DFT results

Task: estimate the r2SCAN+rVV10 result for CuY2Te (Cmcm, orthorhombic) (remark: metallic, and in good metals electrons carry most of the heat).
Answer: B/G 2.01, longitudinal acoustic velocity 4.33 km/s, sound velocity v_T (shear mode) 2.37 km/s, mean sound velocity v_m 2.64 km/s, Debye characteristic temperature 268 K and amorphous limit of the lattice thermal conductivity 0.59 W m-1 K-1

Task: estimate the r2SCAN+rVV10 result for Fe3O4 (100)/monoclinic Ga2O3 (100).
Answer: minimum distance across the interface d_min 1.98 Å and dipole-induced potential shift at the interface -0.05 eV

Task: estimate the PBEsol result for Na2RbP (Pmmn, orthorhombic) (at the lattice parameters of CsNa2P).
Answer: lowest ω_opt(Γ) (< 0 if imaginary) 45.56 cm-1

Task: estimate the r²SCAN result for the 119Sn Mössbauer effect in Sn2MgSr (Pnma, orthorhombic).
Answer: site-averaged isomer shift δ_IS (CaSnO3 or SnO2 reference) 2.05 mm/s